DFT results

tetragonal Sr2GeO4 (I4/mmm)
functional: HSE06
unit cell volume (14 atoms): 181.6 Å³

tetragonal Al2IrO6 (P4_2/mnm)
functional: r2SCAN
unit cell volume (Z = 2): 170.5 Å³

BaMg2Bi2O8 (R-3)
functional: r2SCAN
unit cell volume (hexagonal axes): 571.4 Å³
number of atoms in the cell: 39

monoclinic Hf2TiTaO8 (C2/m)
functional: r2SCAN
unit cell volume: 286.4 Å³
number of atoms in the cell: 24
volume per atom: 11.93 Å³

Cd4Mn5Te9 (I-4m2)
functional: r²SCAN+rVV10
unit cell volume: 1169 Å³
number of atoms in the cell: 36
volume per atom: 32.48 Å³

CuAu-type Ga0.5In0.5P
functional: GFN1-xTB (tight binding)
unit cell volume: 96.25 Å³
number of atoms in the cell: 4

fcc Ca (Fm-3m)
functional: r2SCAN
unit cell volume: 172.5 Å³
number of atoms in the cell: 4

YMn2P2 (I4/mmm)
functional: r²SCAN+rVV10
unit cell volume: 154.5 Å³
number of formula units Z: 2

rhombohedral HfWCSi (R3m)
functional: r2SCAN
unit cell volume (hexagonal axes, Z = 3): 170.8 Å³
volume per atom: 14.23 Å³

Sr2MgIn2N4 (C2/m)
functional: r2SCAN
unit cell volume (36 atoms): 595.4 Å³

Hf2AgIn (P4/mmm)
functional: WC
unit cell volume (Z = 1): 79.24 Å³

monoclinic Ca5ZnO6 (C2/m)
functional: HSE06
unit cell volume: 314.3 Å³
number of atoms in the cell: 24